r2SCAN gives Sr2IrRuFe2Si4 (C222, No. 21) a density of states within about 0.2 eV of the Fermi energy of 0.443 states/eV per atom and a spin polarisation near the Fermi level of -27.18 %.
optB86b-vdW gives Hf3C2N (P-3m1, No. 164) a density of states within about 0.2 eV of the Fermi energy of 0.161 states/eV per atom.